DFT results

r2SCAN gives Y2W2O7(TeO3)2 [No. 2] an electron density-of-states effective mass of 8.8 m₀, an effective conduction band density of states (300 K) of 6.5e+20 per cm³, a gap to the next-higher conduction band of 0.06 eV, a hole effective mass of 4.1 m₀, a m*_DOS,h of 4.7 m₀ and an effective density of states in the valence band at 300 K of 2.6e+20 per cm³. r2SCAN predicts that ordered In2.5Ga0.5Sn2 [No. 123] has a total DOS at the Fermi energy calculated with SOC of 0.50 per eV per atom. r2SCAN gives ordered Ba0.75Ca0.25Si2 [No. 155] a bulk modulus B of 59 GPa. r2SCAN gives TaNb3Co4P4 [Pm] (+2.25% shear strain between [100] and [001]) a density of states within about 0.4 eV of the Fermi energy of 0.671 states/eV per atom, an elastic strain energy of 2.597 meV/atom and a shearing stress of 2.974 GPa.